Computed values

At the DFT (r2SCAN) level, Rh$_3$Te$_4$ [C2/m] shows a mean phonon frequency (Rh) of 133 cm-1 and a mean phonon frequency (Te) of 126 cm-1.
At the DFT (r2SCAN) level, BaAg$_2$AuIn [Imm2] shows a field gradient Vzz (Ba) of 3.88 ×10²¹ V/m², a field gradient's asymmetry (Ba) of 0.53, a quadrupole coupling size (Ba) of 22.1 MHz, a highest NQR line (Ba) of 11.6 MHz, a field gradient Vzz (In) of -8.94 ×10²¹ V/m² and a field gradient's asymmetry (In) of 0.13.
According to DFT (r2SCAN), MgRh2Bi [I4/mmm] has a bulk modulus of 139 GPa.
At the DFT (r2SCAN) level, 2H-ScCuO2 [P63/mmc] (at 5 GPa) shows a change in volume of -3.240 %.
At the DFT (r2SCAN) level, Cr$_3$B$_2$ [P4/mbm] shows a highest phonon frequency of 783 cm-1, a mean phonon frequency of 403 cm-1, a Debye temperature of the mean phonon frequency of 772 K, a widest phonon gap of 160 cm-1, a zero point energy of 74.9 meV/atom and an isochoric specific heat at 298 K of 0.511 J/(g K).
At the r²SCAN with HSE06 band edges level, Li incorporated on the Ca sublattice (Li$_\text{Ca}$) in Ca$_2$AgBiS$_4$ [Fmm2] (under the most favorable growth conditions for the defect) (remark: further charges may be stable) shows a formation energy with Fermi level in mid gap of -0.15 eV.
According to hybrid DFT (HSE06), InAl$_2$SbAs$_2$ [Immm] has an energy of formation of -0.10 eV per atom.
At the DFT (r2SCAN) level, Hf$_2$TaC$_2$N [P6$_3$/mmc] shows a shear modulus of 209 GPa and a Young's modulus of 503 GPa.
At the DFT (r2SCAN) level, a LaCO(010) slab [C2/m] (LaCO-terminated, with LaCO beneath) shows a surface energy of 0.89 J/m².
According to r²SCAN+rVV10, Ba2CaAl2As4 [C2/m] has an energy above hull of 5 meV/atom, a cohesive energy of 4.10 eV/atom and a density of 4.62 g/cm³.
At the r²SCAN+rVV10 shifted to the HSE06 gap level, As$_2$Te$_2$S [P$\bar{1}$] shows a computed onset above band gap of 0.25 eV, an onset of direct absorption at 10 per μm of 2.11 eV, a direct absorption at 589 nm of 10 per μm and an efficiency of an ideal solar cell 0.5 μm thick by direct absorption of 21.1 %.
According to DFT (r2SCAN), YNi$_2$Ga$_2$ [I4/mmm] has a colour CIELAB (L*) of 77, a colour CIELAB (a*) of 2, a colour CIELAB (b*) of 9 and a colour CIELAB (C*) of 9.
At the Meep, on r²SCAN level, Ta5GeSi2 [I4/mcm] shows a wire-grid extinction ratio at 365 nm of 31.0 dB and a wire-grid transmittance at 365 nm of 65 %.
According to hybrid DFT (HSE06), Ce$_{15}$B$_8$N$_{25}$ [R$\bar{3}$c] has an energy of formation of -1.42 eV per atom.
At the DFT (r2SCAN) level, zinc-blende CoN shows a volume of 9.6 Å³ per atom.
At the DFT (r2SCAN) level, Cr$_3$Si$_4$ [I4/mmm] shows a mean Bader basin volume (Cr) of 10.4 Å³ and a mean Bader basin volume (Si) of 12.5 Å³.
At the DFT (r2SCAN) level, Fr$_3$LaF$_6$ [C2/m] shows a mean electron mass of 0.44 electron masses.
According to hybrid DFT (HSE06), CuS$_6$Br$_2$ [P$\bar{1}$] has a computed band gap of 1.53 eV.
At the HISS level, Ti2BiAs3 [Fmm2] shows a volume of 18.2 Å³ per atom.
According to DFT (r2SCAN), Nb$_4$Mn$_2$In$_5$ [P2/m] has a states at the Fermi level per eV per atom of its element (Nb 4d) of 0.63, a states at the Fermi level per eV per atom of its element (Mn 3d) of 0.62, a states at the Fermi level per eV per atom of its element (In 5s) of 0.020 and a states at the Fermi level per eV per atom of its element (In 5p) of 0.13.
According to HSE06 + SOC, electrons in plumboselite (Pb3O2(SeO3)) [Cmc21] has a highest power factor over relaxation time (300 K) of 8.9 ×10¹⁰ W/(m K² s), a highest power factor over relaxation time (600 K) of 23 ×10¹⁰ W/(m K² s) and a highest power factor over relaxation time (900 K) of 33 ×10¹⁰ W/(m K² s).
At the r²SCAN+rVV10 level, a film of CuAu (101) on Mo-terminated tungsten carbide-type MoC (0001) shows a work of separation of 3.76 J/m², a work of adhesion (at most twice the metal's surface energy) of 2.81 J/m², a contact angle of 0 degrees and a spacing of 2.25 Å.
At the r²SCAN+U level, Cu5Cr2O10 [P-1] shows a bulk modulus of 68 GPa.
According to DFT (PBEsol), MgAuZn$_2$ [I4/mmm] has a bulk modulus of 97 GPa.
At the perturbation theory (r²SCAN) level, AgAuSiSe3 [Cc] shows an electronic permittivity, as AMSET was given it of 8.1.
According to r²SCAN+rVV10, cubic YNi$_2$ (100) grown on orthorhombic Sb$_2$S$_3$ (100) has a shortest distance across of 2.16 Å and an interface dipole of -1.66 eV.
At the DFT (r2SCAN) level, CaAu2SnGe [P4/nmm] shows a states at the Fermi level of 0.35 per eV per atom.
According to r²SCAN+rVV10, KCaInCl$_4$ [I4mm] has an electrons per atom (filled shells, K 3p) of 6.0, a band centre from the valence band top (filled shells, K 3p) of -12.26 eV, an electrons per atom (filled shells, In 5s) of 1.9, a band centre from the valence band top (filled shells, In 5s) of -1.78 eV, an electrons per atom (filled shells, In 5p) of 0.7 and an electrons per atom (filled shells, Cl 3p) of 5.7.
According to DFT (r2SCAN), cubic spinel ZnGa$_2$O$_4$ has a depth of the self-trapped hole's level of 0.95 eV and a hole self-trapping energy of 0.202 eV.
According to DFT (r2SCAN), Sc$_6$Co$_2$Ge [Immm] has an energy of formation of -0.36 eV per atom.
At the DFT (r2SCAN) level, CaSc2Ga4 [Immm] shows a field gradient Vzz (Ca) of 0.78 ×10²¹ V/m², a field gradient's asymmetry (Ca) of 0.95, a quadrupole coupling size (Ca) of 0.772 MHz, a highest NQR line (Ca) of 0.150 MHz, a field gradient Vzz (Sc) of -1.21 ×10²¹ V/m² and a field gradient's asymmetry (Sc) of 0.16.
At the DFT (r2SCAN) level, BiTiNbO$_6$ [P1] (evaluated at temperature T = 300 K) shows a median free path (heat carriers) of 32 nm, a median speed (heat carriers) of 2.5 km/s and a median lifetime (heat carriers) of 11 ps.